Ge3Te2Se (C2/m), holes; HSE06 + spin-orbit coupling; Seebeck coefficient α for a doping density of 1e+18/cm³ at 900 K: 135 μV K⁻¹; Seebeck coefficient α for a doping density of 1e+19/cm³ at 900 K: 268 μV K⁻¹; Seebeck coefficient α for a doping density of 1e+20/cm³ at 900 K: 214 μV K⁻¹; Seebeck coefficient α for a doping density of 1e+21/cm³ at 900 K: 92 μV K⁻¹
Sr2ZnGe2O7 (P-421m), holes; r2SCAN + spin-orbit coupling (remark: The holes are so heavy that they may hop rather than move in bands, which the calculation assumes); Seebeck coefficient α for a doping density of 1e+18/cm³ at 900 K: 881 μV K⁻¹; Seebeck coefficient α for a doping density of 1e+19/cm³ at 900 K: 683 μV K⁻¹; Seebeck coefficient α for a doping density of 1e+20/cm³ at 900 K: 484 μV K⁻¹; Seebeck coefficient α for a doping density of 1e+21/cm³ at 900 K: 287 μV K⁻¹
Ag2TiO3 (C2/c), free holes; HSE06 + spin-orbit coupling; Seebeck coefficient α for a doping density of 1e+18/cm³ at 900 K: 799 μV K⁻¹; Seebeck coefficient α for a doping density of 1e+19/cm³ at 900 K: 601 μV K⁻¹; Seebeck coefficient α for a doping density of 1e+20/cm³ at 900 K: 403 μV K⁻¹; Seebeck coefficient α for a doping density of 1e+21/cm³ at 900 K: 207 μV K⁻¹
Ag2ScInO4 (P-3m1), free holes; HSE06 + spin-orbit coupling; Seebeck coefficient α for a doping density of 1e+18/cm³ at 900 K: 825 μV K⁻¹; Seebeck coefficient α for a doping density of 1e+19/cm³ at 900 K: 626 μV K⁻¹; Seebeck coefficient α for a doping density of 1e+20/cm³ at 900 K: 428 μV K⁻¹; Seebeck coefficient α for a doping density of 1e+21/cm³ at 900 K: 232 μV K⁻¹
ScSe2 (C2/m), free holes; r2SCAN + spin-orbit coupling (remark: The undoped crystal's own electrons and holes change the coefficient by 10 μV/K or more up to 10¹⁹ per cm³ at 600 K and up to 10¹⁹ at 900 K, and the second set's often at heavier doping and lower temperature too. Those values hang on the gap, and on giving electrons and holes the same relaxation time. r2SCAN usually makes a gap too narrow. HSE06 gives these bands a gap of 0.87 eV); Seebeck coefficient α for a doping density of 1e+18/cm³ at 900 K: 17 μV K⁻¹; Seebeck coefficient α for a doping density of 1e+19/cm³ at 900 K: 160 μV K⁻¹; Seebeck coefficient α for a doping density of 1e+20/cm³ at 900 K: 229 μV K⁻¹; Seebeck coefficient α for a doping density of 1e+21/cm³ at 900 K: 112 μV K⁻¹
CuAu2InO6 (C2/c), electron carriers; HSE06 + spin-orbit coupling; Seebeck coefficient α for a doping density of 1e+18/cm³ at 900 K: -744 μV K⁻¹; Seebeck coefficient α for a doping density of 1e+19/cm³ at 900 K: -545 μV K⁻¹; Seebeck coefficient α for a doping density of 1e+20/cm³ at 900 K: -347 μV K⁻¹; Seebeck coefficient α for a doping density of 1e+21/cm³ at 900 K: -149 μV K⁻¹
Ge2ON2 (Cmc2_1), free holes; r2SCAN + spin-orbit coupling; Seebeck coefficient α for a doping density of 1e+18/cm³ at 900 K: 833 μV K⁻¹; Seebeck coefficient α for a doping density of 1e+19/cm³ at 900 K: 635 μV K⁻¹; Seebeck coefficient α for a doping density of 1e+20/cm³ at 900 K: 438 μV K⁻¹; Seebeck coefficient α for a doping density of 1e+21/cm³ at 900 K: 246 μV K⁻¹
TlAlSe2 (I4/mcm), free holes; HSE06 + spin-orbit coupling; Seebeck coefficient α for a doping density of 1e+18/cm³ at 900 K: 383 μV K⁻¹; Seebeck coefficient α for a doping density of 1e+19/cm³ at 900 K: 422 μV K⁻¹; Seebeck coefficient α for a doping density of 1e+20/cm³ at 900 K: 231 μV K⁻¹; Seebeck coefficient α for a doping density of 1e+21/cm³ at 900 K: 68 μV K⁻¹